Simulation summary

We ran AMSET without the carriers' screening of phonons (r²SCAN's bands fitted to HSE06's, with spin-orbit coupling) on RuSi₂ (No. 64) and found that its mobility of electrons at 300 K by AMSET is 284 cm²/(V s), its peak power factor with electrons at 300 K by AMSET is 15.3 μW/(cm K²), its Seebeck coefficient with 10¹⁹ electrons per cm³ at 300 K by AMSET is -234 μV/K, its peak figure of merit with electrons at 300 K for an assumed lattice is 0.38, its mobility of electrons at 300 K by AMSET along the second-best axis is 281 cm²/(V s) and its rate at which polar phonons scatter electrons in the pure crystal at 300 K is 12.2 per ps.